Calculated properties

When the (100) surface of nickel disulfide (NiS$_{2}$) (Pnnm, No. 58) (4.5 Å film) is calculated with PBEsol+DMFT, the electronic heat capacity coefficient γ is 8.025 mJ/(mol K²).
When YPt$_{3}$Al$_{5}$ (Pnma, No. 62) is calculated with DFT-r2SCAN, the energy above hull is 0.0 meV/atom, the cohesive energy is 5.45 eV/atom, the states at Fermi level is 0.31 per eV per atom, the unenhanced Sommerfeld coefficient is 6.66 mJ/(mol K²), the density is 8.78 g/cm³ and the formation energy with spin-orbit coupling is -1.098 eV/atom.